* tetragonal MoO2(101)/monoclinic Pb2O3(10-2) interface: r2SCAN+rVV10 (remark: this method failed a lab check: work of separation) separation work 2.29 J m-2
* zircon GdVO4(110)/orthorhombic CdP2(010) interface: r2SCAN+rVV10 separation work 0.483 J m-2, minimum interfacial distance 2.14 Å, potential step due to the interface dipole 0.521 eV
* cubic MgPd(110)/rhombohedral Ba2PCl(10-14) interface: r2SCAN+rVV10 (remark: this method failed a lab check: work of separation) separation work 1.09 J m-2
* rhombohedral Cs2O(0001)/tetragonal SrO2(001) interface: r2SCAN+rVV10 separation work 0.281 J m-2, minimum interfacial distance 3.07 Å, potential step due to the interface dipole -0.297 eV
* hexagonal Ru(10-11)/tetragonal Hf3Te2(001) interface: r2SCAN+rVV10 separation work 1.83 J m-2, minimum interfacial distance 2.56 Å, work function of Ru minus that of Hf3Te2 0.898 eV
* P63/mmc GaSe(0001) on P42/mnm SnO2(100): r2SCAN+rVV10 separation work 0.324 J m-2, minimum interfacial distance 3.09 Å, potential step due to the interface dipole -0.804 eV
* monoclinic As2Te3(201)/thortveitite-type In2Si2O7(110) interface: r2SCAN+rVV10 separation work 0.39 J m-2, minimum interfacial distance 2.89 Å, potential step due to the interface dipole -0.85 eV
* cubic PtP2(110)/cubic InSb(110) interface: r2SCAN+rVV10 separation work 1.25 J m-2, minimum interfacial distance 2.53 Å, potential step due to the interface dipole 0.956 eV
* hexagonal GaN(11-20)/orthorhombic NdRhO3(100) interface: r2SCAN+rVV10 separation work 1.89 J m-2, minimum interfacial distance 1.49 Å, potential step due to the interface dipole 0.680 eV
* Im-3m Fe(111) on P63/mmc Ru(0001): r2SCAN+rVV10 separation work 4.31 J m-2, minimum interfacial distance 2.31 Å, work function of Fe minus that of Ru -1.25 eV
* Cmcm TiSi2(021) on P21/m HfTe3(001): r2SCAN+rVV10 separation work 0.57 J m-2, minimum interfacial distance 2.62 Å, work function of TiSi2 minus that of HfTe3 -0.10 eV
* Sc(0001) on β-gallia-type Ga2O3(100): r2SCAN+rVV10 (remark: this method failed its lab check) ideal work of separation (W_sep) 2.31 J m-2, work of adhesion (capped at twice the metal surface energy) 2.31 J m-2, Young's contact angle 57 degrees